Calculated properties

When SrCrF₆ (R3̄) is calculated with r2SCAN+U, the Cr-site Vzz is 10.7 ×10²¹ V/m² and the EFG asymmetry parameter η at the Cr site is 0.01.

When KO₄H₄F (Pbca) is calculated with DFT (r2SCAN), the K-site Vzz is 0.75 ×10²¹ V/m², the EFG asymmetry parameter η at the K site is 0.40, the K NQCC (absolute value) is 1.10 MHz, the frequency of the uppermost K NQR line is 0.564 MHz, the F-site Vzz is -4.34 ×10²¹ V/m² and the EFG asymmetry parameter η at the F site is 0.85.

We ran DFT (r2SCAN) on MnFeSn₄ (I4/mcm) and found that its Mn-site Vzz is -4.53 ×10²¹ V/m², its EFG asymmetry parameter η at the Mn site is 0.22, its Mn NQCC (absolute value) is 36.2 MHz, its frequency of the uppermost Mn NQR line is 10.7 MHz, its Fe-site Vzz is -1.74 ×10²¹ V/m² and its EFG asymmetry parameter η at the Fe site is 0.90.

When La₂Ni₃IrSi₄ (P4̄m2) is calculated with DFT (r2SCAN), the La-site Vzz is -2.57 ×10²¹ V/m², the EFG asymmetry parameter η at the La site is 0.80, the La NQCC (absolute value) is 12.8 MHz and the frequency of the uppermost La NQR line is 2.56 MHz.

We ran DFT (r2SCAN) on SrPdGe (P21/c) and found that its Sr-site Vzz is 1.93 ×10²¹ V/m², its EFG asymmetry parameter η at the Sr site is 0.96, its Sr NQCC (absolute value) is 14.2 MHz, its frequency of the uppermost Sr NQR line is 2.19 MHz, its Pd-site Vzz is 10.2 ×10²¹ V/m² and its EFG asymmetry parameter η at the Pd site is 0.37.

We ran DFT (r2SCAN) on Mg₃Ag₃Ga₂ (P6̄2m) and found that its Ga-site Vzz is 5.21 ×10²¹ V/m², its EFG asymmetry parameter η at the Ga site is 0.00, its Ga NQCC (absolute value) is 21.5 MHz and its frequency of the uppermost Ga NQR line is 10.8 MHz.

We ran r2SCAN+rVV10 on Ba₃MnUS₆ (R3̄c) and found that its Ba-site Vzz is 5.11 ×10²¹ V/m², its EFG asymmetry parameter η at the Ba site is 0.17, its Ba NQCC (absolute value) is 29.1 MHz, its frequency of the uppermost Ba NQR line is 14.6 MHz, its Mn-site Vzz is -1.25 ×10²¹ V/m² and its EFG asymmetry parameter η at the Mn site is 0.00.

We ran DFT (r2SCAN) on TaV₅C₄ (C2/m) and found that its Ta-site Vzz is -3.66 ×10²¹ V/m², its EFG asymmetry parameter η at the Ta site is 0.80, its Ta NQCC (absolute value) is 280 MHz and its frequency of the uppermost Ta NQR line is 55.9 MHz.

We ran DFT (r2SCAN) on Sc₂Pd₅Zn (Pbam) and found that its Sc-site Vzz is -0.42 ×10²¹ V/m², its EFG asymmetry parameter η at the Sc site is 0.52, its Sc NQCC (absolute value) is 2.24 MHz, its frequency of the uppermost Sc NQR line is 0.467 MHz, its Zn-site Vzz is 2.52 ×10²¹ V/m² and its EFG asymmetry parameter η at the Zn site is 0.05.

When K₃AgPu₂S₆ (C2/m) is calculated with r2SCAN+rVV10, the Ag-site Vzz is 2.49 ×10²¹ V/m² and the EFG asymmetry parameter η at the Ag site is 0.21.

When C₆H₆N₂OS₂ (P2₁) is calculated with r2SCAN+rVV10, the O-site Vzz is 9.57 ×10²¹ V/m², the EFG asymmetry parameter η at the O site is 0.98, the O NQCC (absolute value) is 5.92 MHz and the frequency of the uppermost O NQR line is 1.57 MHz.

When CsRbMnF₅ (Pmmm) is calculated with r2SCAN+U, the Cs-site Vzz is 10.4 ×10²¹ V/m², the EFG asymmetry parameter η at the Cs site is 0.37, the Cs NQCC (absolute value) is 0.861 MHz, the frequency of the uppermost Cs NQR line is 0.182 MHz, the Rb-site Vzz is 5.80 ×10²¹ V/m² and the EFG asymmetry parameter η at the Rb site is 0.06.

When BaRhP (P213) is calculated with DFT (r2SCAN), the P-site Vzz is 2.22 ×10²¹ V/m² and the EFG asymmetry parameter η at the P site is 0.00.

We ran DFT (r2SCAN) on Ba₂Pd₆InSb (R3̄m) and found that its Ba-site Vzz is -4.01 ×10²¹ V/m², its EFG asymmetry parameter η at the Ba site is 0.00, its Ba NQCC (absolute value) is 22.9 MHz, its frequency of the uppermost Ba NQR line is 11.4 MHz, its Pd-site Vzz is -9.65 ×10²¹ V/m² and its EFG asymmetry parameter η at the Pd site is 0.89.

When YSc₂PtGa₃Ge₂ (Amm2) is calculated with DFT (r2SCAN), the Y-site Vzz is -1.14 ×10²¹ V/m², the EFG asymmetry parameter η at the Y site is 1, the Sc-site Vzz is -0.68 ×10²¹ V/m², the EFG asymmetry parameter η at the Sc site is 0.16, the Sc NQCC (absolute value) is 3.59 MHz and the frequency of the uppermost Sc NQR line is 0.768 MHz.

We ran DFT (r2SCAN) on Tm₅Ru₂ (C2/c) and found that its Ru-site Vzz is 4.81 ×10²¹ V/m², its EFG asymmetry parameter η at the Ru site is 0.54, its Ru NQCC (absolute value) is 53.5 MHz and its frequency of the uppermost Ru NQR line is 15.3 MHz.